First-principles data

## Ta2SiO7 (C2, #5)
r2SCAN+rVV10 results
magnetization M: 0.00 μB/atom

## manganese carbodiimide (R-3m, #166)
r2SCAN+rVV10 results
magnetization M: 0.00 μB/atom

## Y6Bi5Te7 (Pccm)
r2SCAN+rVV10 results
magnetization M: 0.00 μB/atom

## Li2MnSiO4 (Pmn21)
HSE06 hybrid DFT results
magnetization M: 0.00 μB/atom